DFT results

[G0W0@r2SCAN] AlB2-type zirconium diboride (space group #191): hot-electron lifetime at 2 eV (G0W0) = 25.0 fs, electron λ_inel (2 eV, G₀W₀) = 21.2 nm, electron λ_inel (5 eV, G₀W₀) = 2.6 nm
[r2SCAN+rVV10] MgSc2Br6 (space group C2/m): distance to the convex hull = 9 meV per atom, cohesive energy = 3.88 eV atom⁻¹, density ρ = 4.12 g cm⁻³
[r2SCAN+U] LaCrF7 (space group P21/c): band-gap shift per unit pressure = -9.0 meV/GPa, theoretical change in band gap per unit volumetric strain = 0.34 eV, theoretical aV (lowest direct gap) = 0.34 eV, logarithmic volume derivative of the magnetic moment = 0.08, inverse volume compressibility = 37.8 GPa
[r2SCAN meta-GGA] lanthanum difluoride (space group #139): B0 = 87 GPa